Simulation summary

According to MS2, CuFeS2 (space group I-42d) has a μ_spin(Fe) of 3.29 μ_B. When it is measured, the ordered moment is 3.9 μB (chalcopyrite, for Fe). According to r2SCANh, Fe2B2O5 (space group P-1) has a μ_spin(Fe) of 3.41 μ_B.